Simulation summary

Q: What does DFT-r2SCAN give for Mn3Co5 (Cmmm) (remark: metallic, and in good metals electrons carry most of the heat)?
A: The bulk over shear modulus is 1.68, the longitudinal sound speed is 6.49 km/s, the transverse sound speed is 3.74 km/s, the mean sound speed is 4.15 km/s, the Debye temperature is 546 K and the minimum lattice thermal conductivity is 1.5 W/(m K).

Task: estimate the DFT-r2SCAN result for tetragonal SrCu₂O₄ (I4₁/a, no. 88).
Answer: bulk over shear modulus 2.59, longitudinal sound speed 5.81 km/s, transverse sound speed 2.93 km/s, mean sound speed 3.29 km/s, Debye temperature 428 K and minimum lattice thermal conductivity 1.2 W/(m K)

Task: estimate the DFT-r2SCAN result for Ag2Au3Sb (Cmmm) (remark: metallic, and in good metals electrons carry most of the heat).
Answer: bulk over shear modulus 7.63, longitudinal sound speed 3.07 km/s, transverse sound speed 1.03 km/s, mean sound speed 1.17 km/s, Debye temperature 131 K and minimum lattice thermal conductivity 0.40 W/(m K)

Task: estimate the DFT-r2SCAN result for tetragonal Pd₆SnSb (P4/mmm, no. 123) (remark: metallic, and in good metals electrons carry most of the heat).
Answer: bulk over shear modulus 3.05, longitudinal sound speed 4.54 km/s, transverse sound speed 2.17 km/s, mean sound speed 2.44 km/s, Debye temperature 287 K and minimum lattice thermal conductivity 0.77 W/(m K)

Q: What does DFT-r2SCAN give for rhombohedral SrLa₂HfO₆ (R3, no. 146)?
A: The bulk over shear modulus is 2.26, the longitudinal sound speed is 5.15 km/s, the transverse sound speed is 2.72 km/s, the mean sound speed is 3.04 km/s, the Debye temperature is 360 K and the minimum lattice thermal conductivity is 0.93 W/(m K).

Q: What does DFT-r2SCAN give for tetragonal BaAu₂O₄ (I4₁/a, no. 88)?
A: The bulk over shear modulus is 3.06, the longitudinal sound speed is 4.03 km/s, the transverse sound speed is 1.92 km/s, the mean sound speed is 2.16 km/s, the Debye temperature is 259 K and the minimum lattice thermal conductivity is 0.71 W/(m K).

Task: estimate the DFT-r2SCAN result for Ca2AgIn8 (P4/mmm) (remark: metallic, and in good metals electrons carry most of the heat).
Answer: bulk over shear modulus 2.31, longitudinal sound speed 3.30 km/s, transverse sound speed 1.73 km/s, mean sound speed 1.93 km/s, Debye temperature 196 K and minimum lattice thermal conductivity 0.44 W/(m K)

Q: What does DFT-r2SCAN give for RbHB2P2O9 (P21/c)?
A: The bulk over shear modulus is 1.24, the longitudinal sound speed is 5.16 km/s, the transverse sound speed is 3.21 km/s, the mean sound speed is 3.54 km/s, the Debye temperature is 459 K and the minimum lattice thermal conductivity is 1.2 W/(m K).

Task: estimate the DFT-r2SCAN result for SrPdCu2Ga4 (R-3m) (remark: metallic, and in good metals electrons carry most of the heat).
Answer: bulk over shear modulus 2.11, longitudinal sound speed 4.23 km/s, transverse sound speed 2.28 km/s, mean sound speed 2.54 km/s, Debye temperature 289 K and minimum lattice thermal conductivity 0.71 W/(m K)

Q: What does DFT-r2SCAN give for tetragonal YGaSi (I4₁md, no. 109) (remark: metallic, and in good metals electrons carry most of the heat)?
A: The bulk over shear modulus is 1.63, the longitudinal sound speed is 5.69 km/s, the transverse sound speed is 3.30 km/s, the mean sound speed is 3.66 km/s, the Debye temperature is 404 K and the minimum lattice thermal conductivity is 0.94 W/(m K).

Task: estimate the DFT-r2SCAN result for tetragonal MnAu₅Zn₄ (P4/mmm, no. 123) (remark: metallic, and in good metals electrons carry most of the heat).
Answer: bulk over shear modulus 5.48, longitudinal sound speed 3.47 km/s, transverse sound speed 1.33 km/s, mean sound speed 1.51 km/s, Debye temperature 179 K and minimum lattice thermal conductivity 0.54 W/(m K)

Q: What does DFT-r2SCAN give for alpha-SnF2 (C2/c)?
A: The bulk over shear modulus is 1.37, the longitudinal sound speed is 2.68 km/s, the transverse sound speed is 1.63 km/s, the mean sound speed is 1.80 km/s, the Debye temperature is 206 K and the minimum lattice thermal conductivity is 0.49 W/(m K).
Measurements on it find a Debye temperature of 198.4 K (monoclinic, single crystal, 293 K, from elastic constants, from Hill average velocities).

Task: estimate the r2SCAN+rVV10 result for Y6SbAs2Te3 (C2/m) (remark: metallic, and in good metals electrons carry most of the heat).
Answer: bulk over shear modulus 1.60, longitudinal sound speed 4.66 km/s, transverse sound speed 2.72 km/s, mean sound speed 3.02 km/s, Debye temperature 297 K and minimum lattice thermal conductivity 0.62 W/(m K)

Task: estimate the r2SCAN+rVV10 result for triclinic C₁₂H₁₂BN₈Tl (P-1, no. 2).
Answer: bulk over shear modulus 1.94, longitudinal sound speed 3.16 km/s, transverse sound speed 1.75 km/s, mean sound speed 1.95 km/s, Debye temperature 267 K and minimum lattice thermal conductivity 0.79 W/(m K)

Q: What does DFT-r2SCAN give for orthorhombic BaCaGa₄O₈ (Imm2, no. 44)?
A: The bulk over shear modulus is 2.05, the longitudinal sound speed is 5.52 km/s, the transverse sound speed is 3.00 km/s, the mean sound speed is 3.35 km/s, the Debye temperature is 414 K and the minimum lattice thermal conductivity is 1.1 W/(m K).

Q: What does r2SCAN+rVV10 give for hexagonal BaBi (P6₃/mmc, no. 194) (remark: metallic, and in good metals electrons carry most of the heat)?
A: The bulk over shear modulus is 1.89, the longitudinal sound speed is 2.83 km/s, the transverse sound speed is 1.57 km/s, the mean sound speed is 1.75 km/s, the Debye temperature is 147 K and the minimum lattice thermal conductivity is 0.26 W/(m K).

Task: estimate the DFT-r2SCAN result for monoclinic Y₂Sc (Cm, no. 8) (remark: metallic, and in good metals electrons carry most of the heat).
Answer: bulk over shear modulus 1.53, longitudinal sound speed 4.55 km/s, transverse sound speed 2.69 km/s, mean sound speed 2.98 km/s, Debye temperature 283 K and minimum lattice thermal conductivity 0.56 W/(m K)

Q: What does r2SCAN+rVV10 give for monoclinic Ba₂GeSe₄ (P2₁/m, no. 11)?
A: The bulk over shear modulus is 1.99, the longitudinal sound speed is 3.20 km/s, the transverse sound speed is 1.75 km/s, the mean sound speed is 1.95 km/s, the Debye temperature is 186 K and the minimum lattice thermal conductivity is 0.38 W/(m K).

Task: estimate the r2SCAN+rVV10 result for cubic ordered CdTe₀.₈₇₅Se₀.₁₂₅ (F-43m, no. 216).
Answer: bulk over shear modulus 3.21, longitudinal sound speed 3.28 km/s, transverse sound speed 1.54 km/s, mean sound speed 1.73 km/s, Debye temperature 160 K and minimum lattice thermal conductivity 0.34 W/(m K)

Task: estimate the DFT-r2SCAN result for cubic V₃PtC (Pm-3m, no. 221) (remark: metallic, and in good metals electrons carry most of the heat).
Answer: bulk over shear modulus 1.61, longitudinal sound speed 6.55 km/s, transverse sound speed 3.82 km/s, mean sound speed 4.23 km/s, Debye temperature 544 K and minimum lattice thermal conductivity 1.5 W/(m K)

Q: What does DFT-r2SCAN give for CsBC3ClF9 (P213)?
A: The bulk over shear modulus is 1.93, the longitudinal sound speed is 2.38 km/s, the transverse sound speed is 1.31 km/s, the mean sound speed is 1.46 km/s, the Debye temperature is 176 K and the minimum lattice thermal conductivity is 0.45 W/(m K).

Q: What does DFT-r2SCAN give for La2Fe5Si4 (Fmmm) (remark: metallic, and in good metals electrons carry most of the heat)?
A: The bulk over shear modulus is 1.81, the longitudinal sound speed is 5.41 km/s, the transverse sound speed is 3.06 km/s, the mean sound speed is 3.40 km/s, the Debye temperature is 396 K and the minimum lattice thermal conductivity is 0.98 W/(m K).

Task: estimate the DFT-r2SCAN result for tetragonal Ag₉Au₂Zn (P4/mmm, no. 123) (remark: metallic, and in good metals electrons carry most of the heat).
Answer: bulk over shear modulus 3.87, longitudinal sound speed 3.59 km/s, transverse sound speed 1.57 km/s, mean sound speed 1.78 km/s, Debye temperature 206 K and minimum lattice thermal conductivity 0.57 W/(m K)

Task: estimate the DFT-r2SCAN result for hexagonal Tb₃CuSiSe₇ (P6₃, no. 173).
Answer: bulk over shear modulus 2.02, longitudinal sound speed 3.92 km/s, transverse sound speed 2.14 km/s, mean sound speed 2.39 km/s, Debye temperature 249 K and minimum lattice thermal conductivity 0.56 W/(m K)